DFT results

Compound, Functional, Work of separation W_sep [J/m²], Minimum atom–atom distance between film and substrate [Å], Interface dipole Δ [eV]
"LiCl (100) deposited on tetragonal ZrO2 (001), fit 2", r2SCAN+rVV10, 0.264, 2.04, -0.175